Computed values

With r2SCAN meta-GGA, we obtain for AgGaAl4 (Cmcm) an average interband ε_2 from 800 to 2500 nm of 123.0, an average C_abs/V of a small sphere in water (λ = 700–1350 nm) of 1.1 μm² per μm³ and an average C_abs/V of a small sphere in water (λ = 400–700 nm) of 3.3 μm² per μm³.